Simulation summary

HfPtS3Te (P3m1) was studied in optB88-vdW, where its conventional cell volume (6 atoms) equals 139.7 Å³ and its volume per atom equals 23.28 Å³.

Within r2SCAN meta-GGA, Rb2NiSe3 (P-1) is found to have a conventional cell volume (Z = 2) of 359.2 Å³.

In3PAs2 (P63mc) was studied in PET-OMat-S+D3(BJ) (machine-learned potential), where its conventional cell volume (Z = 2) equals 330.7 Å³ and its volume per atom equals 27.56 Å³.

Within r2SCAN meta-GGA, NiP2 (Pnnm) is found to have a conventional cell volume of 82.26 Å³ and a number of formula units Z of 2.

Within DFT (PBEsol), Rb2PdAgF6 (Fm-3m) is found to have a conventional cell volume of 645.1 Å³ and a number of atoms in the cell of 40.

Sr4Mn2NCl9 (I-42m) was studied in r2SCAN+U+rVV10, where its conventional cell volume (Z = 4) equals 1632 Å³ and its volume per atom equals 25.50 Å³.

TbCuGeH2 (P63/mmc) was studied in DFT (PBEsol), where its conventional cell volume (Z = 2) equals 114.9 Å³.

Within r2SCAN meta-GGA, CaIr3GaGe (P-6m2) is found to have a conventional cell volume (Z = 1) of 103.3 Å³ and a volume per atom of 17.22 Å³.

Within WC, KBiO2 (R-3m) is found to have a conventional cell volume (hexagonal axes, 12 atoms) of 208.5 Å³ and a volume per atom of 17.38 Å³.

Within PW91, LuIn3 (Pm-3m) is found to have a conventional cell volume (4 atoms) of 98.48 Å³.

Within r2SCAN+rVV10, Ga2PAs (Pmn21) is found to have a conventional cell volume (8 atoms) of 170.2 Å³ and a volume per atom of 21.27 Å³.

Within r2SCAN meta-GGA, WPd2Pt2 (R-3m) is found to have a conventional cell volume (hexagonal axes, 30 atoms) of 458.1 Å³.

Within PET-MAD-S 1.6 (machine-learned potential), AgCu3 (C2/m) is found to have a conventional cell volume of 104.3 Å³ and a number of formula units Z of 2.

Within r2SCAN meta-GGA, NaTlCu2Te2 (P-3m1) is found to have a conventional cell volume of 155.7 Å³, a number of atoms in the cell of 6 and a volume per atom of 25.95 Å³.

Within DFT (PBE), Co (Fm-3m) is found to have a conventional cell volume of 43.50 Å³ and a number of atoms in the cell of 4.

Ca7NiPt2O12 (R32) was studied in PBE+U, where its conventional cell volume (hexagonal axes) equals 844.1 Å³ and its number of atoms in the cell equals 66.

Within PET-OMat-S (machine-learned potential), Co3Ni2Si10 (C2/m) is found to have a conventional cell volume (Z = 2) of 387.2 Å³ and a volume per atom of 12.91 Å³.

Within DFT-LDA, MgCdZn4Te6 (P3m1) is found to have a conventional cell volume of 350.6 Å³ and a number of formula units Z of 1.

TiNbCo2NiAl (C2/m) was studied in SG4, where its conventional cell volume equals 305.4 Å³, its number of atoms in the cell equals 24 and its volume per atom equals 12.73 Å³.

Within r2SCAN meta-GGA, heazlewoodite (Ni3S2) is found to have a conventional cell volume (hexagonal axes) of 197.0 Å³ and a number of formula units Z of 3.

Within r2SCAN meta-GGA, Mn2Si (P63/mmc) is found to have a conventional cell volume (6 atoms) of 75.78 Å³.

hexagonal GeO2 was studied in revPBE, where its conventional cell volume equals 131.4 Å³ and its number of formula units Z equals 3.

K3BiO3 (P213) was studied in DFT (PBEsol), where its conventional cell volume equals 581.4 Å³ and its number of atoms in the cell equals 28.

Within DFT (PBEsol), TiBiAl2O6 (R3) is found to have a conventional cell volume (hexagonal axes) of 309.1 Å³ and a number of formula units Z of 3.